## tetragonal Co2LaC2 in I4/mmm, #139
r²SCAN results
plasma frequency: 4.34 eV
rms Fermi velocity: 4.61 ×10⁵ m/s
resistivity times mean free path: 12.5 ×10⁻¹⁶ Ω m²
lowest plasma frequency: 3.48 eV
highest plasma frequency: 4.72 eV
resistivity times mean free path along best axis: 11.0 ×10⁻¹⁶ Ω m²

## orthorhombic CuRhNbTa in Pmmm, #47
r²SCAN results
plasma frequency: 6.21 eV
rms Fermi velocity: 5.61 ×10⁵ m/s
resistivity times mean free path: 7.68 ×10⁻¹⁶ Ω m²
lowest plasma frequency: 5.95 eV
highest plasma frequency: 6.44 eV
resistivity times mean free path along best axis: 7.03 ×10⁻¹⁶ Ω m²

## tetragonal InMg3Ba4 in P4/mmm, #123
r²SCAN results
plasma frequency: 3.20 eV
rms Fermi velocity: 4.59 ×10⁵ m/s
resistivity times mean free path: 22.9 ×10⁻¹⁶ Ω m²
lowest plasma frequency: 2.62 eV
highest plasma frequency: 3.46 eV
resistivity times mean free path along best axis: 19.7 ×10⁻¹⁶ Ω m²

## hexagonal Ga6Ir4Sr in P-6m2, #187
r²SCAN results
plasma frequency: 3.93 eV
rms Fermi velocity: 5.81 ×10⁵ m/s
resistivity times mean free path: 20.0 ×10⁻¹⁶ Ω m²
lowest plasma frequency: 2.84 eV
highest plasma frequency: 5.50 eV
resistivity times mean free path along best axis: 11.2 ×10⁻¹⁶ Ω m²

## cubic Al7Pd16Zr6 in Fm-3m, #225
r²SCAN results
plasma frequency: 2.81 eV
rms Fermi velocity: 3.09 ×10⁵ m/s
resistivity times mean free path: 20.6 ×10⁻¹⁶ Ω m²

## bct tin in I4/mmm, #139
r²SCAN results
plasma frequency: 11.35 eV
rms Fermi velocity: 16.1 ×10⁵ m/s
resistivity times mean free path: 6.24 ×10⁻¹⁶ Ω m²
lowest plasma frequency: 10.91 eV
highest plasma frequency: 12.19 eV
resistivity times mean free path along best axis: 5.46 ×10⁻¹⁶ Ω m²

## cubic Ir2Yb in Fd-3m, #227
r²SCAN results
plasma frequency: 2.69 eV
rms Fermi velocity: 1.54 ×10⁵ m/s
resistivity times mean free path: 13.2 ×10⁻¹⁶ Ω m²

## NiPdGe2 in Pmn21
r²SCAN results
plasma frequency: 5.02 eV
rms Fermi velocity: 7.20 ×10⁵ m/s
resistivity times mean free path: 14.5 ×10⁻¹⁶ Ω m²
lowest plasma frequency: 4.63 eV
highest plasma frequency: 5.24 eV
resistivity times mean free path along best axis: 12.4 ×10⁻¹⁶ Ω m²

## Nb2V5Mo5 in C2/m
r²SCAN results
plasma frequency: 5.20 eV
rms Fermi velocity: 4.48 ×10⁵ m/s
resistivity times mean free path: 9.18 ×10⁻¹⁶ Ω m²
lowest plasma frequency: 4.83 eV
highest plasma frequency: 5.75 eV
resistivity times mean free path along best axis: 7.76 ×10⁻¹⁶ Ω m²

## monoclinic Pt2Y6N in P2_1/c, #14
r²SCAN results
plasma frequency: 1.69 eV
rms Fermi velocity: 1.58 ×10⁵ m/s
resistivity times mean free path: 29.5 ×10⁻¹⁶ Ω m²
lowest plasma frequency: 1.58 eV
highest plasma frequency: 1.81 eV
resistivity times mean free path along best axis: 24.7 ×10⁻¹⁶ Ω m²

## orthorhombic Ga5Rh6Fe in Cmmm, #65
r²SCAN results
plasma frequency: 2.44 eV
rms Fermi velocity: 3.11 ×10⁵ m/s
resistivity times mean free path: 29.3 ×10⁻¹⁶ Ω m²
lowest plasma frequency: 1.89 eV
highest plasma frequency: 2.91 eV
resistivity times mean free path along best axis: 23.9 ×10⁻¹⁶ Ω m²

## Fe2Pd9Cu in P4/mmm
r²SCAN results
plasma frequency: 5.28 eV
rms Fermi velocity: 4.52 ×10⁵ m/s
resistivity times mean free path: 10.5 ×10⁻¹⁶ Ω m²
lowest plasma frequency: 5.05 eV
highest plasma frequency: 5.39 eV
resistivity times mean free path along best axis: 9.71 ×10⁻¹⁶ Ω m²

## hexagonal Au5Sr in P6/mmm, #191
r²SCAN results
plasma frequency: 6.20 eV
rms Fermi velocity: 9.79 ×10⁵ m/s
resistivity times mean free path: 13.3 ×10⁻¹⁶ Ω m²
lowest plasma frequency: 5.12 eV
highest plasma frequency: 7.94 eV
resistivity times mean free path along best axis: 8.96 ×10⁻¹⁶ Ω m²

## Ca5Mg2Zn in Pbam
r²SCAN results
plasma frequency: 2.79 eV
rms Fermi velocity: 3.47 ×10⁵ m/s
resistivity times mean free path: 23.7 ×10⁻¹⁶ Ω m²
lowest plasma frequency: 2.77 eV
highest plasma frequency: 2.81 eV
resistivity times mean free path along best axis: 22.5 ×10⁻¹⁶ Ω m²

## rhombohedral AlRu4Ti3 in R-3m, #166
r²SCAN results
plasma frequency: 4.01 eV
rms Fermi velocity: 4.18 ×10⁵ m/s
resistivity times mean free path: 14.6 ×10⁻¹⁶ Ω m²
lowest plasma frequency: 3.94 eV
highest plasma frequency: 4.16 eV
resistivity times mean free path along best axis: 13.1 ×10⁻¹⁶ Ω m²

## In14SnBi in P4/mmm
r²SCAN results
plasma frequency: 7.44 eV
rms Fermi velocity: 11.3 ×10⁵ m/s
resistivity times mean free path: 10.8 ×10⁻¹⁶ Ω m²
lowest plasma frequency: 7.14 eV
highest plasma frequency: 7.58 eV
resistivity times mean free path along best axis: 10.2 ×10⁻¹⁶ Ω m²

## ScRhAuZn in F-43m
r²SCAN results
plasma frequency: 6.52 eV
rms Fermi velocity: 6.94 ×10⁵ m/s
resistivity times mean free path: 8.23 ×10⁻¹⁶ Ω m²

## Sc2RuCuGa4 in Amm2
r²SCAN results
plasma frequency: 3.73 eV
rms Fermi velocity: 4.08 ×10⁵ m/s
resistivity times mean free path: 15.4 ×10⁻¹⁶ Ω m²
lowest plasma frequency: 2.79 eV
highest plasma frequency: 4.79 eV
resistivity times mean free path along best axis: 9.78 ×10⁻¹⁶ Ω m²

## hexagonal Mn3SrGe2 in P6_3/mmc, #194
r²SCAN results
plasma frequency: 3.05 eV
rms Fermi velocity: 4.83 ×10⁵ m/s
resistivity times mean free path: 28.1 ×10⁻¹⁶ Ω m²
lowest plasma frequency: 3.03 eV
highest plasma frequency: 3.11 eV
resistivity times mean free path along best axis: 27.1 ×10⁻¹⁶ Ω m²

## orthorhombic Al2GaSc8 in Immm, #71
r²SCAN results
plasma frequency: 1.25 eV
rms Fermi velocity: 1.39 ×10⁵ m/s
resistivity times mean free path: 49.1 ×10⁻¹⁶ Ω m²
lowest plasma frequency: 0.92 eV
highest plasma frequency: 1.48 eV
resistivity times mean free path along best axis: 39.3 ×10⁻¹⁶ Ω m²

## hexagonal HgFrAs in P6_3/mmc, #194
r²SCAN+rVV10 results
plasma frequency: 0.57 eV
rms Fermi velocity: 3.41 ×10⁵ m/s
resistivity times mean free path: 633 ×10⁻¹⁶ Ω m²
lowest plasma frequency: 0.07 eV
highest plasma frequency: 0.69 eV
resistivity times mean free path along best axis: 429 ×10⁻¹⁶ Ω m²

## monoclinic Mo2Nb6Ti in C2/m, #12
r²SCAN results
plasma frequency: 5.53 eV
rms Fermi velocity: 4.19 ×10⁵ m/s
resistivity times mean free path: 7.33 ×10⁻¹⁶ Ω m²
lowest plasma frequency: 4.70 eV
highest plasma frequency: 6.77 eV
resistivity times mean free path along best axis: 4.81 ×10⁻¹⁶ Ω m²

## tetragonal Ir5Sc3B2 in P4/mbm, #127
r²SCAN results
plasma frequency: 1.85 eV
rms Fermi velocity: 3.66 ×10⁵ m/s
resistivity times mean free path: 59.1 ×10⁻¹⁶ Ω m²
lowest plasma frequency: 1.70 eV
highest plasma frequency: 2.13 eV
resistivity times mean free path along best axis: 36.1 ×10⁻¹⁶ Ω m²

## tetragonal PtPdCa4 in P4/mmm, #123
r²SCAN results
plasma frequency: 2.78 eV
rms Fermi velocity: 5.59 ×10⁵ m/s
resistivity times mean free path: 36.4 ×10⁻¹⁶ Ω m²
lowest plasma frequency: 2.66 eV
highest plasma frequency: 2.84 eV
resistivity times mean free path along best axis: 35.3 ×10⁻¹⁶ Ω m²

## tetragonal GaCuFe2 in I4/mmm, #139
r²SCAN results
plasma frequency: 6.18 eV
rms Fermi velocity: 7.15 ×10⁵ m/s
resistivity times mean free path: 10.7 ×10⁻¹⁶ Ω m²
lowest plasma frequency: 5.96 eV
highest plasma frequency: 6.60 eV
resistivity times mean free path along best axis: 10.7 ×10⁻¹⁶ Ω m²

## tetragonal InPtAu2 in I-4m2, #119
r²SCAN results
plasma frequency: 6.90 eV
rms Fermi velocity: 10.3 ×10⁵ m/s
resistivity times mean free path: 11.2 ×10⁻¹⁶ Ω m²
lowest plasma frequency: 6.03 eV
highest plasma frequency: 8.37 eV
resistivity times mean free path along best axis: 7.73 ×10⁻¹⁶ Ω m²

## hexagonal Zr11Y in P6/mmm, #191
r²SCAN results
plasma frequency: 2.64 eV
rms Fermi velocity: 2.54 ×10⁵ m/s
resistivity times mean free path: 19.8 ×10⁻¹⁶ Ω m²
lowest plasma frequency: 2.58 eV
highest plasma frequency: 2.67 eV
resistivity times mean free path along best axis: 19.2 ×10⁻¹⁶ Ω m²

## tetragonal AlNi2La5 in I4/mcm, #140
r²SCAN results
plasma frequency: 2.05 eV
rms Fermi velocity: 2.35 ×10⁵ m/s
resistivity times mean free path: 29.7 ×10⁻¹⁶ Ω m²
lowest plasma frequency: 2.04 eV
highest plasma frequency: 2.09 eV
resistivity times mean free path along best axis: 27.6 ×10⁻¹⁶ Ω m²

## La8ZnGa2 in C2/m
r²SCAN results
plasma frequency: 2.10 eV
rms Fermi velocity: 2.38 ×10⁵ m/s
resistivity times mean free path: 28.8 ×10⁻¹⁶ Ω m²
lowest plasma frequency: 1.84 eV
highest plasma frequency: 2.30 eV
resistivity times mean free path along best axis: 25.0 ×10⁻¹⁶ Ω m²

## hexagonal Zn6Pd4Sr in P-6m2, #187
r²SCAN results
plasma frequency: 5.94 eV
rms Fermi velocity: 7.77 ×10⁵ m/s
resistivity times mean free path: 11.3 ×10⁻¹⁶ Ω m²
lowest plasma frequency: 5.56 eV
highest plasma frequency: 6.63 eV
resistivity times mean free path along best axis: 9.87 ×10⁻¹⁶ Ω m²

## orthorhombic AuPd4Ti in Cmme, #67
r²SCAN results
plasma frequency: 2.82 eV
rms Fermi velocity: 2.67 ×10⁵ m/s
resistivity times mean free path: 19.5 ×10⁻¹⁶ Ω m²
lowest plasma frequency: 2.03 eV
highest plasma frequency: 3.41 eV
resistivity times mean free path along best axis: 15.2 ×10⁻¹⁶ Ω m²

## orthorhombic IrCo2Zr2 in Immm, #71
r²SCAN results
plasma frequency: 3.04 eV
rms Fermi velocity: 2.74 ×10⁵ m/s
resistivity times mean free path: 15.5 ×10⁻¹⁶ Ω m²
lowest plasma frequency: 2.72 eV
highest plasma frequency: 3.32 eV
resistivity times mean free path along best axis: 13.7 ×10⁻¹⁶ Ω m²